Calculated properties

r2SCAN+U run on Zn2NiO3 (P-3m1) finished: largest atomic moment = 1.69 μB, magnetisation = 0.00 T, lead of parallel spins over the best other order = -1 meV per magnetic atom
HSE06 + spin-orbit coupling run on AgBiMo2O8 (I-4), holes (remark: The holes are so heavy that they may hop rather than move in bands, which the calculation assumes) finished: Seebeck coefficient at 900 K (doping 1e+18 per cm³) = 858 μV/K, Seebeck coefficient at 900 K (doping 1e+19 per cm³) = 660 μV/K, Seebeck coefficient at 900 K (doping 1e+20 per cm³) = 461 μV/K, Seebeck coefficient at 900 K (doping 1e+21 per cm³) = 263 μV/K
r²SCAN run on WOs (001) (Pmma) finished: surface energy = 2.6 J/m2
LDA run on VIr3 (Pm-3m), at 9 GPa (remark: doubtful: differences from other cells or methods may come from unequal k-meshes, smearings or other settings) finished: lowest optical phonon at the zone centre (negative if imaginary) = 130.7 cm⁻¹
r2SCAN+rVV10 run on Rb2Ag2GeSe4 (Fddd) finished: energy above hull = 0.0 meV/atom, cohesive energy = 3.28 eV/atom, density = 4.99 g/cm³
r2SCAN+rVV10 run on a-In0.74Hf0.21Sn0.05O1.63 (remark: a learned potential made the glass) finished: density = 7.39 g/cm³
HSE06 + spin-orbit coupling run on zirconium tetrafluoride (P21/c), n-type conduction finished: highest power factor over relaxation time (300 K) = 7.0 ×10¹⁰ W/(m K² s), highest power factor over relaxation time (600 K) = 17 ×10¹⁰ W/(m K² s), highest power factor over relaxation time (900 K) = 23 ×10¹⁰ W/(m K² s)
r2SCAN+D3(BJ) run on Hf2Pt2S3Se5 (P3m1), -2% [1-100] uniaxial strain finished: volume = 22 Å³/atom
r2SCAN+rVV10 run on Ga3AsTe3 (310) (Cm) finished: surface energy = 0.6 J/m2
r²SCAN run on TaCr2N (Cmmm) finished: lowest optical phonon at the zone centre (negative if imaginary) = 148.1 cm⁻¹
r²SCAN run on ZrCu2P2 (Cmcm) finished: mean interband ε2 from 800 to 2500 nm = 37
r²SCAN run on CsLiGa2S2Br4 (P1), (010) surface finished: surface energy = 0.2 J/m2
r²SCAN run on ScGe3O6H3 (R3m) finished: electron effective mass = 0.86 m_e
r²SCAN run on NbTiAl (Imma) finished: volume = 17 Å³/atom
r2SCAN+rVV10 run on C6H5FN2O4 (Pc) (remark: elastically unstable) finished: density = 1.62 g/cm³
r²SCAN run on MgZrZn4 (P6/mmm) finished: absorption of a small sphere in water (400 to 700 nm) = 13 μm²/μm³, absorption of a small sphere in water (700 to 1350 nm) = 7.5 μm²/μm³